Computed values

Within BLYP, MgFeF6 (space group No. 148) is found to have a net spin moment of 0.38 Bohr magnetons per atom. Within DFT (r2SCAN), WFeB (space group No. 62) is found to have a net spin moment of 0.00 Bohr magnetons per atom. CaMg3 (space group No. 225) was studied in DFT (r2SCAN), where its net spin moment equals 0.00 Bohr magnetons per atom. Within DFT (r2SCAN), GaAmTeO6 (space group No. 163) is found to have a net spin moment of 0.67 Bohr magnetons per atom. La4Y5Sc2 (space group C2/m) was studied in DFT (r2SCAN), where its net spin moment equals 0.00 Bohr magnetons per atom. Mn4Ni5 (space group No. 139) ((001) in-plane biaxial strain of -1.5%) was studied in DFT (PBEsol) (remark: not the ground state), where its net spin moment equals 1.58 Bohr magnetons per atom. Co2Ni2PdAs (space group No. 63) was studied in DFT (r2SCAN), where its net spin moment equals 0.73 Bohr magnetons per atom. RuAl2 (space group I4/mmm) was studied in DFT (r2SCAN), where its net spin moment equals 0.00 Bohr magnetons per atom. NiPd3Cu2 (space group No. 65) was studied in DFT (r2SCAN), where its net spin moment equals 0.26 Bohr magnetons per atom. iron(III) vanadate (space group No. 74) was studied in r2SCAN+U, where its net spin moment equals 0.00 Bohr magnetons per atom. NiIr2Cu (space group No. 12) was studied in DFT (r2SCAN), where its net spin moment equals 0.37 Bohr magnetons per atom. manganese(II) orthosilicate (space group No. 70) was studied in DFT (r2SCAN), where its net spin moment equals 0.00 Bohr magnetons per atom. MgVO3 (space group No. 63) (uniaxially strained by -1% along [001]) was studied in PBEsol+U, where its net spin moment equals 0.20 Bohr magnetons per atom. Within r2SCAN+rVV10, Cu3P2S8 (space group No. 164) is found to have a net spin moment of 0.23 Bohr magnetons per atom. Within DFT (r2SCAN), V2Fe4GeSi (space group No. 123) is found to have a net spin moment of 0.00 Bohr magnetons per atom. LaRh3Sb2 (space group No. 12) was studied in DFT (r2SCAN), where its net spin moment equals 0.00 Bohr magnetons per atom. Within r2SCAN+U+rVV10, CrRuSbO7 (space group No. 20) (remark: the magnetic order is undecided) is found to have a net spin moment of 0.02 Bohr magnetons per atom. CsTe4 (space group No. 14) was studied in DFT (r2SCAN), where its net spin moment equals 0.00 Bohr magnetons per atom. Ba4Y2Cu5FeO14 (space group No. 65) was studied in r2SCAN+U, where its net spin moment equals 0.00 Bohr magnetons per atom. Within r2SCAN+rVV10, Rb4CeAc3S8 (space group No. 166) is found to have a net spin moment of 0.06 Bohr magnetons per atom. Within r2SCAN+rVV10, Si2Se (space group No. 59) is found to have a net spin moment of 0.00 Bohr magnetons per atom. cesium stannate (space group No. 63) was studied in DFT (r2SCAN), where its net spin moment equals 0.00 Bohr magnetons per atom. Within GAM, the (0001) MnPt3 surface (space group No. 194) (slab thickness = 11.2 Å) is found to have a net spin moment of 1.18 Bohr magnetons per atom. Mn3Fe2 (space group No. 213) was studied in DFT (r2SCAN), where its net spin moment equals 1.51 Bohr magnetons per atom.